At the HSE level, ZnMn4S8 in F-43m shows a computed energy gap for one spin direction of 2.19 eV.

According to HSE, Rb2CaCu3F12 in C2/m has a computed energy gap for one spin direction of 2.12 eV.

At the HSE level, Ce2NiCrS5 in Cmc21 shows a computed energy gap for one spin direction of 1.07 eV.

At the HSE level, AgPd4O8 in R-3m shows a computed energy gap for one spin direction of 1.98 eV.

At the HSE level, Pa2ClF8 in C2/m shows a computed energy gap for one spin direction of 5.18 eV.

At the HSE level, Ag4CuPd3O8 in C2/m shows a computed energy gap for one spin direction of 1.37 eV.

According to HSE, Ruddlesden-Popper Ca2LaMn2O7 in I4/mmm has a computed energy gap for one spin direction of 4.07 eV.

According to HSE, quadruple perovskite BiCu3Mn4O12 has a computed energy gap for one spin direction of 3.34 eV.

According to HSE, KMnZrSe3 in Cmcm has a computed energy gap for one spin direction of 1.60 eV.